DFT results

At the r2SCAN level, cubic N1 Pd2 Ta4 (space group Fd-3m) shows an unscreened Drude plasma energy of 2.03 eV, a lowest plasmon excitation energy of 17.32 eV, a solar energy absorption of an opaque layer of 44 %, a fraction of daylight transmitted by a 10-nm-thick film of 19 % and a mean interband ε″ (800–2500 nm) of 40. According to r2SCAN, hexagonal Mg2 Rh1 Si1 (space group P6_3/mmc) has an unscreened Drude plasma energy of 5.21 eV, a minimum unscreened plasma energy over polarizations of 1.13 eV, a lowest plasmon excitation energy of 16.67 eV, a solar energy absorption of an opaque layer of 43 % and a bandwidth of hyperbolic dispersion of 0.38 eV.